{"compound": "Al9LaNi", "space_group": "#194", "method": "DFT (r2SCAN)", "electric field gradient Vzz at La [×10²¹ V/m²]": -4.19, "electric field gradient asymmetry η at the lanthanum nucleus": 0.00, "unsigned quadrupole coupling constant (QCC) of La [MHz]": 20.8, "La NQR frequency ν_NQR (highest line) [MHz]": 4.47, "electric field gradient Vzz at Ni [×10²¹ V/m²]": 0.28, "electric field gradient asymmetry η at the nickel nucleus": 0.00}